[r2SCAN + spin-orbit coupling] Y2Se3 in C2/m, electrons: Seebeck coefficient α for a doping density of 1e+18/cm³ at 300 K = -480 μV K⁻¹, Seebeck coefficient α for a doping density of 1e+19/cm³ at 300 K = -290 μV K⁻¹, Seebeck coefficient α for a doping density of 1e+20/cm³ at 300 K = -129 μV K⁻¹, Seebeck coefficient α for a doping density of 1e+21/cm³ at 300 K = -26 μV K⁻¹
[r2SCAN + spin-orbit coupling] MgGaAlS4 in I-4, tetragonal, electron carriers: Seebeck coefficient α for a doping density of 1e+18/cm³ at 300 K = -357 μV K⁻¹, Seebeck coefficient α for a doping density of 1e+19/cm³ at 300 K = -172 μV K⁻¹, Seebeck coefficient α for a doping density of 1e+20/cm³ at 300 K = -69 μV K⁻¹, Seebeck coefficient α for a doping density of 1e+21/cm³ at 300 K = -53 μV K⁻¹
[r2SCAN + spin-orbit coupling] Ba4PdO6 in R-3c, rhombohedral, electron carriers: Seebeck coefficient α for a doping density of 1e+18/cm³ at 300 K = -768 μV K⁻¹, Seebeck coefficient α for a doping density of 1e+19/cm³ at 300 K = -570 μV K⁻¹, Seebeck coefficient α for a doping density of 1e+20/cm³ at 300 K = -371 μV K⁻¹, Seebeck coefficient α for a doping density of 1e+21/cm³ at 300 K = -170 μV K⁻¹
[HSE06 + spin-orbit coupling] K2Se2O7 in C2/c, monoclinic, hole carriers (remark: The holes are so heavy that they may hop rather than move in bands, which the calculation assumes): Seebeck coefficient α for a doping density of 1e+18/cm³ at 300 K = 780 μV K⁻¹, Seebeck coefficient α for a doping density of 1e+19/cm³ at 300 K = 582 μV K⁻¹, Seebeck coefficient α for a doping density of 1e+20/cm³ at 300 K = 383 μV K⁻¹, Seebeck coefficient α for a doping density of 1e+21/cm³ at 300 K = 187 μV K⁻¹
[HSE06 + spin-orbit coupling] ZnZr(SO4)3 in R3c, rhombohedral, electron carriers: Seebeck coefficient α for a doping density of 1e+18/cm³ at 300 K = -709 μV K⁻¹, Seebeck coefficient α for a doping density of 1e+19/cm³ at 300 K = -511 μV K⁻¹, Seebeck coefficient α for a doping density of 1e+20/cm³ at 300 K = -312 μV K⁻¹, Seebeck coefficient α for a doping density of 1e+21/cm³ at 300 K = -109 μV K⁻¹
[r2SCAN + spin-orbit coupling] monoclinic LiYO2, electron carriers: Seebeck coefficient α for a doping density of 1e+18/cm³ at 300 K = -404 μV K⁻¹, Seebeck coefficient α for a doping density of 1e+19/cm³ at 300 K = -214 μV K⁻¹, Seebeck coefficient α for a doping density of 1e+20/cm³ at 300 K = -69 μV K⁻¹
[HSE06 + spin-orbit coupling] Y3O3S in R-3, rhombohedral, hole carriers: Seebeck coefficient α for a doping density of 1e+18/cm³ at 300 K = 763 μV K⁻¹, Seebeck coefficient α for a doping density of 1e+19/cm³ at 300 K = 564 μV K⁻¹, Seebeck coefficient α for a doping density of 1e+20/cm³ at 300 K = 366 μV K⁻¹, Seebeck coefficient α for a doping density of 1e+21/cm³ at 300 K = 167 μV K⁻¹
[HSE06 + spin-orbit coupling] Ba2Ta2O7 in Imma, orthorhombic, hole carriers: Seebeck coefficient α for a doping density of 1e+18/cm³ at 300 K = 667 μV K⁻¹, Seebeck coefficient α for a doping density of 1e+19/cm³ at 300 K = 469 μV K⁻¹, Seebeck coefficient α for a doping density of 1e+20/cm³ at 300 K = 276 μV K⁻¹, Seebeck coefficient α for a doping density of 1e+21/cm³ at 300 K = 103 μV K⁻¹
[r2SCAN + spin-orbit coupling] In2AlF9 in P321, trigonal, hole carriers: Seebeck coefficient α for a doping density of 1e+18/cm³ at 300 K = 807 μV K⁻¹, Seebeck coefficient α for a doping density of 1e+19/cm³ at 300 K = 609 μV K⁻¹, Seebeck coefficient α for a doping density of 1e+20/cm³ at 300 K = 410 μV K⁻¹, Seebeck coefficient α for a doping density of 1e+21/cm³ at 300 K = 212 μV K⁻¹
[HSE06 + spin-orbit coupling] Sb2Te5 in C2/m, electrons: Seebeck coefficient α for a doping density of 1e+18/cm³ at 300 K = -364 μV K⁻¹, Seebeck coefficient α for a doping density of 1e+19/cm³ at 300 K = -180 μV K⁻¹, Seebeck coefficient α for a doping density of 1e+20/cm³ at 300 K = -56 μV K⁻¹
[HSE06 + spin-orbit coupling] InAl3N4 in Cm, monoclinic, electron carriers: Seebeck coefficient α for a doping density of 1e+18/cm³ at 300 K = -323 μV K⁻¹, Seebeck coefficient α for a doping density of 1e+19/cm³ at 300 K = -143 μV K⁻¹, Seebeck coefficient α for a doping density of 1e+20/cm³ at 300 K = -38 μV K⁻¹
[r2SCAN + spin-orbit coupling] RbSmS2 in R-3m, rhombohedral, electron carriers: Seebeck coefficient α for a doping density of 1e+18/cm³ at 300 K = -534 μV K⁻¹, Seebeck coefficient α for a doping density of 1e+19/cm³ at 300 K = -337 μV K⁻¹, Seebeck coefficient α for a doping density of 1e+20/cm³ at 300 K = -155 μV K⁻¹, Seebeck coefficient α for a doping density of 1e+21/cm³ at 300 K = -42 μV K⁻¹
[HSE06 + spin-orbit coupling] BaTaSbO6 in P-31c, holes: Seebeck coefficient α for a doping density of 1e+18/cm³ at 300 K = 627 μV K⁻¹, Seebeck coefficient α for a doping density of 1e+19/cm³ at 300 K = 431 μV K⁻¹, Seebeck coefficient α for a doping density of 1e+20/cm³ at 300 K = 252 μV K⁻¹, Seebeck coefficient α for a doping density of 1e+21/cm³ at 300 K = 118 μV K⁻¹
[r2SCAN + spin-orbit coupling] SmAuSn in P63mc, hexagonal, electron carriers (remark: The undoped crystal's own electrons and holes change the coefficient by 10 μV/K or more up to 10²¹ per cm³ at 300 K, up to 10²¹ at 600 K and up to 10²¹ at 900 K, and the second set's often at heavier doping and lower temperature too. Those values hang on the overlap, and on giving electrons and holes the same relaxation time. r2SCAN can close a real gap. In the DFT code and without spin-orbit coupling, HSE06 gives these bands no gap): Seebeck coefficient α for a doping density of 1e+18/cm³ at 300 K = -21 μV K⁻¹, Seebeck coefficient α for a doping density of 1e+19/cm³ at 300 K = -21 μV K⁻¹, Seebeck coefficient α for a doping density of 1e+20/cm³ at 300 K = -27 μV K⁻¹, Seebeck coefficient α for a doping density of 1e+21/cm³ at 300 K = -39 μV K⁻¹
[r2SCAN + spin-orbit coupling] bixbyite Lu2O3, hole carriers: Seebeck coefficient α for a doping density of 1e+18/cm³ at 300 K = 624 μV K⁻¹, Seebeck coefficient α for a doping density of 1e+19/cm³ at 300 K = 427 μV K⁻¹, Seebeck coefficient α for a doping density of 1e+20/cm³ at 300 K = 239 μV K⁻¹, Seebeck coefficient α for a doping density of 1e+21/cm³ at 300 K = 90 μV K⁻¹
[r2SCAN + spin-orbit coupling] BaPdF4 in I4/mcm, electrons: Seebeck coefficient α for a doping density of 1e+18/cm³ at 300 K = -645 μV K⁻¹, Seebeck coefficient α for a doping density of 1e+19/cm³ at 300 K = -447 μV K⁻¹, Seebeck coefficient α for a doping density of 1e+20/cm³ at 300 K = -254 μV K⁻¹, Seebeck coefficient α for a doping density of 1e+21/cm³ at 300 K = -98 μV K⁻¹
[r2SCAN + spin-orbit coupling] CoP2 in P21/c, monoclinic, hole carriers (remark: The undoped crystal's own electrons and holes change the coefficient by 10 μV/K or more up to 10¹⁹ per cm³ at 600 K and up to 10²⁰ at 900 K, and the second set's often at heavier doping and lower temperature too. Those values hang on the gap, and on giving electrons and holes the same relaxation time. r2SCAN usually makes a gap too narrow. HSE06 gives these bands a gap of 0.77 eV): Seebeck coefficient α for a doping density of 1e+18/cm³ at 300 K = 475 μV K⁻¹, Seebeck coefficient α for a doping density of 1e+19/cm³ at 300 K = 283 μV K⁻¹, Seebeck coefficient α for a doping density of 1e+20/cm³ at 300 K = 137 μV K⁻¹, Seebeck coefficient α for a doping density of 1e+21/cm³ at 300 K = 73 μV K⁻¹
[HSE06 + spin-orbit coupling] Bi2MoO6 in Cmce, orthorhombic, electron carriers: Seebeck coefficient α for a doping density of 1e+18/cm³ at 300 K = -462 μV K⁻¹, Seebeck coefficient α for a doping density of 1e+19/cm³ at 300 K = -264 μV K⁻¹, Seebeck coefficient α for a doping density of 1e+20/cm³ at 300 K = -79 μV K⁻¹
[HSE06] Dy3InC in Pm-3m, cubic, electron carriers: Seebeck coefficient α for a doping density of 1e+18/cm³ at 300 K = -31 μV K⁻¹, Seebeck coefficient α for a doping density of 1e+19/cm³ at 300 K = -32 μV K⁻¹, Seebeck coefficient α for a doping density of 1e+20/cm³ at 300 K = -41 μV K⁻¹, Seebeck coefficient α for a doping density of 1e+21/cm³ at 300 K = -29 μV K⁻¹
[HSE06 + spin-orbit coupling] FeSi-type RhSn, hole carriers: Seebeck coefficient α for a doping density of 1e+18/cm³ at 300 K = 33 μV K⁻¹, Seebeck coefficient α for a doping density of 1e+19/cm³ at 300 K = 33 μV K⁻¹, Seebeck coefficient α for a doping density of 1e+20/cm³ at 300 K = 33 μV K⁻¹, Seebeck coefficient α for a doping density of 1e+21/cm³ at 300 K = 29 μV K⁻¹
[r2SCAN + spin-orbit coupling] Sr2AuN in Cmcm, orthorhombic, electron carriers (remark: The undoped crystal's own electrons and holes change the coefficient by 10 μV/K or more up to 10²⁰ per cm³ at 300 K, up to 10²⁰ at 600 K and up to 10²⁰ at 900 K, and the second set's often at heavier doping and lower temperature too. Those values hang on the gap, and on giving electrons and holes the same relaxation time. r2SCAN can close a real gap): Seebeck coefficient α for a doping density of 1e+18/cm³ at 300 K = -42 μV K⁻¹, Seebeck coefficient α for a doping density of 1e+19/cm³ at 300 K = -68 μV K⁻¹, Seebeck coefficient α for a doping density of 1e+20/cm³ at 300 K = -130 μV K⁻¹, Seebeck coefficient α for a doping density of 1e+21/cm³ at 300 K = -10 μV K⁻¹
[r2SCAN + spin-orbit coupling] RbCdZrF7 in Cmcm, orthorhombic, electron carriers: Seebeck coefficient α for a doping density of 1e+18/cm³ at 300 K = -432 μV K⁻¹, Seebeck coefficient α for a doping density of 1e+19/cm³ at 300 K = -239 μV K⁻¹, Seebeck coefficient α for a doping density of 1e+20/cm³ at 300 K = -84 μV K⁻¹
[HSE06 + spin-orbit coupling] ScSbTe3 in Pnma, orthorhombic, electron carriers: Seebeck coefficient α for a doping density of 1e+18/cm³ at 300 K = -508 μV K⁻¹, Seebeck coefficient α for a doping density of 1e+19/cm³ at 300 K = -311 μV K⁻¹, Seebeck coefficient α for a doping density of 1e+20/cm³ at 300 K = -127 μV K⁻¹
[r2SCAN + spin-orbit coupling] Au2AsP2 in C2/m, monoclinic, hole carriers (remark: The undoped crystal's own electrons and holes change the coefficient by 10 μV/K or more up to 10²⁰ per cm³ at 300 K, up to 10²⁰ at 600 K and up to 10²⁰ at 900 K, and the second set's often at heavier doping and lower temperature too. Those values, of which some even have their sign reversed, hang on the overlap, and on giving electrons and holes the same relaxation time. r2SCAN can close a real gap. HSE06 gives these bands no gap): Seebeck coefficient α for a doping density of 1e+18/cm³ at 300 K = -3 μV K⁻¹, Seebeck coefficient α for a doping density of 1e+19/cm³ at 300 K = 1 μV K⁻¹, Seebeck coefficient α for a doping density of 1e+20/cm³ at 300 K = 47 μV K⁻¹, Seebeck coefficient α for a doping density of 1e+21/cm³ at 300 K = 26 μV K⁻¹